According to r2SCAN meta-GGA, InHf4MgN2 (P-6m2) has an electrons outside the atoms per formula unit of 0.02.

At the r2SCAN meta-GGA level, Ba10Ge7O3 (P-6m2) shows an electrons outside the atoms per formula unit of 0.21.